Calculated properties

Formula & Space group & Functional & Reflectivity at 450 nm [%] & Reflectivity at 550 nm [%] & Reflectivity at 633 nm [%] & Reflectivity at 650 nm [%] \\
\hline
orthorhombic MoCrCo & Imma & DFT (r2SCAN) & 60 & 62 & 65 & 65 \\
Zr2TeSe & P4mm & DFT (r2SCAN) & 41 & 47 & 48 & 47 \\
SrCo2Zn3 & P6/mmm & DFT (r2SCAN) & 50 & 62 & 63 & 63 \\
hexagonal Nb$_2$Ni$_3$Si & P6$_3$/mmc & DFT (r2SCAN) & 57 & 55 & 59 & 58 \\